Simulation summary

According to AMSET without the carriers' screening of phonons (r2SCAN's bands fitted to HSE06's, with spin-orbit coupling), RbLaS4 (P4/nbm) (temperature: 900, bands: hse06, carriers: holes, doping: 19) has a Seebeck coefficient calculated with AMSET at 900 K and a hole concentration of 10¹⁹ cm⁻³ of 423 μV K⁻¹, a peak thermoelectric power factor (PF) for holes calculated with AMSET at 900 K of 4.4 μW/(cm K²), a maximum p-type power factor along the best axis at 900 K from AMSET of 6.6 μW/(cm K²), a thermoelectric power factor (PF) anisotropy ratio, best/worst axis, with hole doping optimized for the best axis (AMSET, T = 900 K) of 424.5 and a p-type zT_max at 900 K for an assumed κ_lat of 0.35. At the AMSET without the carriers' screening of phonons (r2SCAN's bands fitted to HSE06's, with spin-orbit coupling) level, ordered Ga0.875Al0.125Sb (F-43m, cubic) shows a Seebeck coefficient calculated with AMSET at 900 K and a hole concentration of 10¹⁹ cm⁻³ of 367 μV K⁻¹, a hole POP scattering rate at 900 K (undoped crystal) of 16.3 per ps, a Fröhlich scattering fraction for holes in the impurity-free crystal at 900 K of 71 % and an AMSET electrical conductivity at 900 K for a hole concentration of 10¹⁹ cm⁻³ of 245 S/cm.